1. cubic Nb₂WMo (Fm-3m): BLYP unit-cell volume (16 atoms) 281.6 Å³
2. In3Ga4AlAs8 (Pm): PET-OMat-S (machine-learned potential) unit-cell volume 413.9 Å³, number of atoms in the cell 16, volume per atom 25.87 Å³
3. orthorhombic GeHf₃O₈ (Pmmm): DFT (PBEsol) unit-cell volume (Z = 1) 140.4 Å³
4. monoclinic Li₄SiCS₆ (C2): DFT (PBE) unit-cell volume (24 atoms) 463.7 Å³, volume per atom 19.32 Å³
5. triclinic AgNCO (P-1): rev-vdW-DF2 unit-cell volume 243.0 Å³, number of atoms in the cell 16
6. tetragonal Mg₄SiGe (P4/mmm): DFT (LDA) unit-cell volume 124.2 Å³, number of formula units Z 1
7. cubic BaCuSi (P2₁3): DFT (PBEsol) unit-cell volume (12 atoms) 278.6 Å³
8. orthorhombic YCuTe₂ (Pnma): DFT (r2SCAN) unit-cell volume 455.2 Å³, number of atoms in the cell 16
9. α-MoSi₂: DFT (PBE) unit-cell volume 81.76 Å³, number of atoms in the cell 6, volume per atom 13.63 Å³
10. tetragonal V₆WMo (P4/mmm): DFT (r2SCAN) unit-cell volume 111.1 Å³, number of formula units Z 1
11. trigonal MnFe₄Zn (P-3m1): DFT (r2SCAN) unit-cell volume 74.04 Å³, number of atoms in the cell 6
12. WZr3S4Se2Te2 (P3m1): rev-vdW-DF2 unit-cell volume 556.7 Å³, number of formula units Z 2